Calculated properties

HfMoN<sub>2</sub> in P-6m2 (biaxial ε<sub>∥</sub> = -0.75%, (10-10) plane) was studied in PET-MAD-S 1.6 (machine-learned potential), where its cell volume per atom equals 11 Å^3/atom. Ru<sub>5</sub>Pt<sub>2</sub>Si<sub>2</sub>Ge<sub>2</sub> in P3m1 (pressurized to 5 GPa) was studied in PBEsol, where its cell volume per atom equals 14 Å^3/atom.